Calculated properties

B2 PdAl in Pm-3m, Mn_{Pd}, sublattice concentration 1/16 by AM05 (remark: doubtful: it includes the strain energy of another functional's geometry) => substitution energy 1.42 eV
Sr5W3O14 in Cc by r²SCAN => hole eff. mass (b direction) 2.7 m₀, effective mass of holes in the a direction 3.0 m₀, hole effective mass along the c axis 22 m₀
Au2S (gold(I) sulfide) in Cmcm by r²SCAN => per-atom electron population of the occupied Au(5d) states 9.6, occupied Au 5d band center relative to the valence band maximum -3.72 eV, per-atom electron population of the occupied S(3p) states 4.6, occupied S 3p band center relative to the valence band maximum -4.79 eV
CrSCl (chromium sulfide chloride) in Pmmn, 2D sheet, 1L by vdW-DF => magnetization M 1.00 μB per atom
Ba2Fe2O5 in P4/mmm, spins up-down-up-down by PBEsol+U (remark: doubtful) => energy relative to the FM-initialized state -222.2 meV per Fe atom
ordered MgBe3Te1.5Se2.5 in P1 by r²SCAN+rVV10 => decomposition energy (negative if stable) 49 meV/atom, cohesive energy 3.85 eV atom⁻¹
L12 TiPt3 in Pm-3m, In_{Pt}, x_In = 8.33% by OFR2 => near-Fermi-level density of states (DOS, window half-width ≈ 0.4 eV) 1.028 states/eV per atom
Pr2US5 in Pnma by r²SCAN shifted to the HSE06 gap => refractive index along the a axis at 589 nm 2.87, index of refraction for b-polarized light (589 nm) 3.01, refractive index n_c at 589 nm 2.97
ScHf2B6 in P6/mmm by r²SCAN => calculated band gap E_g 0.00 eV
MgV3Ru4 in P4/mmm by r²SCAN => modulus of rigidity (G) 111 GPa, Young's modulus 280 GPa, Poisson's ratio (μ) 0.26, density 8.77 g/cm3, incompressibility K 196 GPa, A^U 0.04
NiPtO2 in R-3m by r²SCAN => compression modulus 225 GPa
CaMnO2 in Fd-3m by r²SCAN+U => logarithmic derivative of the magnetic moment with respect to volume 0.08, incompressibility K 135 GPa